1. LaNb3O9 (space group C2/m, #12), (31-1) slab: r2SCAN+rVV10 (remark: may be polar) surface energy per unit area 1.30 J/m^2
2. bismuth ruthenium oxide (space group Fd-3m, #227), (100) slab, terminated by half a plane of Bi2Ru2 over O: r²SCAN surface energy per unit area 1.14 J/m^2
3. Au2InGa2 (space group P63/mmc, #194), (0001) slab: r²SCAN surface energy per unit area 0.80 J/m^2
4. TcTeSe (space group F-43m, #216), (111) slab: r2SCAN+rVV10 surface energy per unit area 0.89 J/m^2
5. BaSrAuN (space group R3m), (10-17) surface: r²SCAN surface energy per unit area 0.48 J/m^2
6. Pd5In3 (space group Pbam, #55), (100) slab: r²SCAN surface energy per unit area 1.21 J/m^2
7. kesterite Cu2ZnGeTe4, (121) slab: r2SCAN+rVV10 surface energy per unit area 0.55 J/m^2
8. MgCdSe2 (space group Cm, #8), (010) slab, d_slab = 8.5 Å: PET-OMat-S+D3(BJ) (machine-learned potential) surface energy per unit area 0.54 J/m^2